Simulation summary

r2SCAN predicts that VCrCoIr (Pmmm) has a magnitude of the spin contribution to the chromium magnetic moment in the presence of SOC of 2.56 μ_B and a magnitude of the spin contribution to the cobalt magnetic moment in the presence of SOC of 1.45 μ_B.
r2SCAN+rVV10 predicts that C<sub>10</sub>H<sub>4</sub>Br<sub>4</sub>N<sub>2</sub> (P-1, no. 2) has a per-atom electron population of the occupied Br(4p) states of 5.0 and a bromine 4p band centre (filled states only, valence band top at zero) of -2.00 eV.
r2SCAN+rVV10 predicts that the (102) surface plane of ordered CdTe<sub>0.5</sub>S<sub>0.5</sub> (I-42d, no. 122) (Cd-terminated, with Cd<sub>2</sub>Te<sub>2</sub>S<sub>2</sub> beneath, from the bulk band edges) has a VBM depth below vacuum of 5.78 eV.
r2SCAN with spin–orbit coupling predicts that electrons in PbSb2O6-type CaSb2O6 (P-31m) has a Seebeck coefficient S at T = 900 K and doping concentration 1e+18 cm⁻³ of -527 uV/K, a Seebeck coefficient S at T = 900 K and doping concentration 1e+19 cm⁻³ of -331 uV/K and a Seebeck coefficient S at T = 900 K and doping concentration 1e+20 cm⁻³ of -151 uV/K.
r2SCAN gives La<sub>2</sub>Ir<sub>4</sub>AuSn<sub>3</sub> (P-4m2, no. 115) a B<sub>0</sub> of 138 GPa.
r2SCAN+U gives Na<sub>10</sub>Cu<sub>5</sub>Ti<sub>4</sub>SnO<sub>20</sub> (C2/m, no. 12) (remark: the magnetic order is undecided) a net magnetization of 0.12 Bohr magnetons per atom.
r2SCAN+rVV10 gives SiP4H8 (P21/c) a P–H nearest-neighbor distance of 1.42 Å and a Si–P nearest-neighbor distance of 2.26 Å.
r2SCAN+U gives Li4Ni3Co3Sn2O16 (Cm) a formation energy relative to the convex hull of 44 meV/atom, a crystallographic density D<sub>x</sub> of 5.41 g/cc and an E<sub>form</sub> (SOC) of -1.510 eV per atom.
HSE06 gives silver nitrite (Imm2, no. 44) a high-frequency dielectric constant of 3.50, a refractive index of 1.87, a birefringence magnitude of 0.382, a sub-bandgap reflectance of 0.092 and an electronic polarizability of 5.56 Å³ per formula unit.
HSE06 with spin–orbit coupling predicts that negative charge carriers (e⁻) in BaCaMgAsP (Cmc2<sub>1</sub>, no. 36) has a peak τ-scaled power factor σS²/τ at 600 K under the constraint abs(S) ≥ 100 μV K⁻¹ of 10 ×10¹⁰ W/(m K² s) and a peak τ-scaled power factor σS²/τ at 900 K under the constraint abs(S) ≥ 100 μV K⁻¹ of 21 ×10¹⁰ W/(m K² s).
r2SCAN gives ScPd3Zn2 (Cmmm) a plasma frequency of 4.23 eV, an rms electron group velocity at E<sub>F</sub> of 6.30 ×10⁵ m/s, a ρλ of 18.6 ×10⁻¹⁶ Ω m², a smallest intraband plasma frequency of 2.73 eV, a largest intraband plasma frequency of 5.77 eV and a ρ<sub>0λ</sub> along the best axis of 10.5 ×10⁻¹⁶ Ω m².
r2SCAN gives Co<sub>6</sub>RhIr (P-6m2, no. 187) a V<sub>zz</sub>(Rh) of 0.03 ×10²¹ V/m².
r2SCAN with HSE06 band edges gives interstitial Ba (Ba<sub>i</sub>) in barium trimolybdate (P2<sub>1</sub>/c, no. 14) (remark: further charges may be stable) a N<sub>unpaired</sub> (q = +2) of 0.00 and a N<sub>unpaired</sub> (q = +1) of 1.
Meep, on r2SCAN+U with the gap of HSE06 predicts that Sr<sub>4</sub>Mn<sub>3</sub>O<sub>10</sub> (Cmce, no. 64) has a wire-grid polarizer extinction ratio at 193 nm of 26.6 dB and a WGP transmittance at 193 nm of 31 %.
r2SCAN predicts that Ca<sub>2</sub>Ni<sub>3</sub>Ga<sub>5</sub> (Ibam, no. 72) has a V/N of 16.7 Å^3/atom.
r2SCAN gives Ca<sub>2</sub>AsH (P4/nmm, no. 129) a Ca–H nearest-neighbor distance of 2.22 Å and an As–H nearest-neighbor distance of 2.99 Å.
r2SCAN gives CeCr2Al20 (Fd-3m) an abs. cross section per particle volume (small sphere in water, 400–700 nm) of 11 μm²/μm³ and an abs. cross section per particle volume (small sphere in water, 700–1350 nm) of 2.5 μm²/μm³.
PBEsol predicts that ZrSn (Cmcm, no. 63) has a softest optical mode frequency at q = 0 (negative if unstable) of 72.22 1/cm.
DD-PBE0 gives hexachlorobenzene (P2<sub>1</sub>/c, no. 14) (biaxially strained by +1% in the (100) plane) a theoretical minimum direct band gap of 6.145 eV.
vdW-DF2 gives Ba4Ru3O10 (Cmce) a theoretical minimum direct energy gap of 0.24 eV.
r2SCAN predicts that CaLa3Au4 (I4/mmm) has a per-atom electron population of the occupied La(5d) states of 2.3, an occupied La 5d band center relative to the Fermi level of -2.38 eV, a per-atom electron population of the occupied La(4f) states of 0.2, an occupied La 4f band center relative to the Fermi level of -2.21 eV, a per-atom electron population of the occupied Au(5d) states of 9.6 and an occupied Au 5d band center relative to the Fermi level of -4.78 eV.
r2SCAN+rVV10 gives an excess electron self-trapped as a small polaron in Na<sub>3</sub>SmBr<sub>6</sub> (R-3, no. 148) a polaron self-trapping energy of 0.51 eV, a depth of the level below the bottom of the conduction band of 1.23 eV and a lattice deformation energy of 0.72 eV.
HSE06 with spin–orbit coupling predicts that holes in Ag3VS4 (Pmn21) has a peak relaxation-time-normalized power factor at room temperature of 5.8 ×10¹⁰ W/(m K² s), a peak relaxation-time-normalized power factor at 600 K of 13 ×10¹⁰ W/(m K² s) and a peak relaxation-time-normalized power factor at 900 K of 20 ×10¹⁰ W/(m K² s).
r2SCAN gives La<sub>8</sub>PdAu<sub>2</sub> (C2/m, no. 12) a La–Au nearest-neighbor distance of 3.00 Å and a La–Pd nearest-neighbor distance of 3.10 Å.